Simulation summary

tetragonal Mo₃TaTi₂ (P4mm, no. 99); PBEsol+DMFT; γ_el 17.874 mJ/(mol K²)
trigonal MoZrSi₂C₄ (P3m1, no. 156), P3m1 order with 40% unlike pairs; PBEsol+DMFT; γ_el 3.920 mJ/(mol K²)
tetragonal ZnRu₆Fe (P4/mmm, no. 123); PBEsol+DMFT; γ_el 29.160 mJ/(mol K²)
orthorhombic PbCoLaGeSi (Imm2, no. 44); PBEsol+DMFT; γ_el 5.385 mJ/(mol K²)
face-centered cubic rhodium (Rh), -1% uniaxial strain along [110]; PBEsol+DMFT; γ_el 3.642 mJ/(mol K²) [observed: unstrained Rh (Fm-3m): Sommerfeld coefficient = 4.89 mJ/(mol K²)]
L10 PtCo; PBEsol+DMFT; γ_el 36.30 mJ/(mol K²)
orthorhombic Cu₂Sr₂O₅ (Pbam, no. 55), -2.4% uniaxial strain along [100]; PBEsol+DMFT; γ_el 3.807 mJ/(mol K²)
orthorhombic dititanium carbide (Ti2C) (Pnma, no. 62); PBEsol+DMFT; γ_el 6.105 mJ/(mol K²)
tetragonal TiGeTe (P4/nmm, no. 129); PBEsol+DMFT; γ_el 1.590 mJ/(mol K²)
hexagonal NbW₃Se₈ (P6̄m2, no. 187); PBEsol+DMFT; γ_el 8.15 mJ/(mol K²)
tetragonal Ga₂IrRuSr (I4̄m2, no. 119); PBEsol+DMFT; γ_el 8.790 mJ/(mol K²)
trigonal ordered Hf₀.₇₅Ti₀.₂₅Se₁.₂₅Te₀.₇₅ (P3m1, no. 156); PBEsol+DMFT; γ_el 1.290 mJ/(mol K²)
monoclinic RhSrO₄ (C2/c, no. 15); PBEsol+DMFT; γ_el 26.172 mJ/(mol K²)
tetragonal Ni₈Nb (I4/mmm, no. 139); PBEsol+DMFT; γ_el 44.343 mJ/(mol K²)
orthorhombic ordered Hf₀.₅Ti₀.₅WO₄ (Immm, no. 71), (001) surface, 6.9 Å film; PBEsol+DMFT; γ_el 5.088 mJ/(mol K²)
trigonal CoRu₇W₂ (P3m1, no. 156); PBEsol+DMFT; γ_el 28.67 mJ/(mol K²)